HfTa5N6 (P-6m2) / MACE-MPA-0 (machine-learned potential) / conventional cell volume (12 atoms): 130.4 Å³
Sc6Hg2B10Bi (P3m1) / PBEsol / volume of the conventional unit cell: 244.5 Å³ / number of atoms in the cell: 19
ordered Al0.75Ga0.25Sb (P-43m) / LDA / cell volume: 225.9 Å³ / number of atoms in the cell: 8 / volume per atom: 28.24 Å³
Lu2Au2In (P4/mbm) / r2SCAN / unit-cell volume: 221.1 Å³ / number of atoms in the cell: 10
SrAu2In (P6_3/mmc) / r2SCAN / unit cell volume (Z = 2): 198.9 Å³
BaNp2F8 (C2/m) / r2SCAN / unit cell volume (22 atoms): 345.2 Å³
hexagonal perovskite Ba5Nb4O15 / HSE06 / unit cell volume (Z = 1): 343.2 Å³ / volume per atom: 14.30 Å³
LiPO3 (Pbcm) / r2SCAN / unit-cell volume: 236.8 Å³ / number of atoms in the cell: 20 / volume per atom: 11.84 Å³
rock-salt CdS / r2SCAN / cell volume (Z = 4): 162.2 Å³
Sc3Sn (Pm-3n) / r2SCAN / volume of the conventional unit cell (8 atoms): 183.3 Å³
Cs2HgSnSe4 (P4_2/mcm) / r²SCAN+rVV10 / unit cell volume (16 atoms): 521.3 Å³
NaAgTeI6 (R3) / PBEsol+D3 / volume of the unit cell (hexagonal axes): 923.7 Å³ / number of atoms in the cell: 27
Li2Mg12ScAlO16 (Pmmm) / r²SCAN+rVV10 / cell volume V (32 atoms): 294.1 Å³
VMo2B2 (P4/mbm) / LDA / cell volume V (Z = 2): 104.7 Å³ / volume per atom: 10.47 Å³
Tl3TaSe4 (I-43m) / r²SCAN+rVV10 / volume of the conventional unit cell: 490.4 Å³ / number of atoms in the cell: 16 / volume per atom: 30.65 Å³
In8Bi4SeS3 (C222) / PET-OMat-S (machine-learned potential) / unit cell volume (32 atoms): 889.5 Å³
K3CaY3Te7 (R3m) / r²SCAN+rVV10 / unit cell volume (hexagonal axes): 1460 Å³ / number of atoms in the cell: 42 / volume per atom: 34.76 Å³
Ca2BN2H (R-3m) / LDA / conventional cell volume (hexagonal axes): 264.6 Å³ / number of atoms in the cell: 18
BiBO3 (R3) / HSE06 / unit cell volume (hexagonal axes, Z = 3): 205.7 Å³
ScHf3Os4 (Im-3m) / r2SCAN / unit cell volume (Z = 2): 270.1 Å³
TlBr (P-6m2) / vdW-DF-cx / cell volume: 70.34 Å³ / number of atoms in the cell: 2
NaSbSe2 (R-3m) / Hartree-Fock / unit cell volume (hexagonal axes): 334.2 Å³ / number of atoms in the cell: 12 / volume per atom: 27.85 Å³
ThNi2 (Fd-3m) / MACE-MPA-0 (machine-learned potential) / cell volume (Z = 8): 397.6 Å³ / volume per atom: 16.57 Å³
InAlS3 (P6_3/mmc) / LDA / unit-cell volume (10 atoms): 200.1 Å³
Ti3W(PO4)6 (R3) / r2SCAN / volume of the unit cell (hexagonal axes, Z = 3): 1377 Å³ / volume per atom: 13.50 Å³
Pt5Ag (Pm) / PET-MAD-S 1.6 (machine-learned potential) (remark: doubtful) / volume of the conventional unit cell (Z = 1): 95.01 Å³ / volume per atom: 15.83 Å³
VRu8 (I4/mmm) / r2SCAN / volume of the conventional unit cell: 243.7 Å³ / number of atoms in the cell: 18
V6MnGe (Pmna) / r2SCAN / conventional cell volume: 209.4 Å³ / number of formula units Z: 2
Ca2MgCu3 (P63/mmc) / PBEsol / unit cell volume (12 atoms): 225.5 Å³
CdCrCl4 (I4_1md) / PBE / unit-cell volume (Z = 4): 615.4 Å³
B2 CoAl / PBEsol / volume of the conventional unit cell: 22.48 Å³ / number of atoms in the cell: 2
Pb4C3Ge (R3m) / rev-vdW-DF2 / unit cell volume (hexagonal axes): 529.6 Å³ / number of formula units Z: 3